DFT results

Compound  Space group  Functional  Total magnetic moment [μB/formula unit]
orthorhombic Ba$_2$ScFeO$_5$  Imma, No. 74  r2SCAN meta-GGA  0.00